Calculated properties

1. LiAgB2O4 (I-4): r²SCAN lowest optical phonon at the zone centre (negative if imaginary) 127.5 cm⁻¹
2. La6RuIr2Rh (R3), Zr substituting for La (site 2 of 2), 1 in 18: HSE density of states within about 0.4 eV of the Fermi level 0.469 states/eV per atom